Calculated properties

r²SCAN predicts that Rh₃Pt₂Ga₃ (space group Immm) has an imaginary part of the interband dielectric function at 3 eV of 11 and an imaginary part of the interband dielectric function at 5 eV of 6.0. r²SCAN predicts that ScHf₃Ni₂ (space group Pmc2₁) has an imaginary part of the interband dielectric function at 0.5 eV of 35, an imaginary part of the interband dielectric function at 0.75 eV of 36, an imaginary part of the interband dielectric function at 1 eV of 36, an imaginary part of the interband dielectric function at 1.25 eV of 32, an imaginary part of the interband dielectric function at 1.5 eV of 28 and an imaginary part of the interband dielectric function at 2 eV of 18.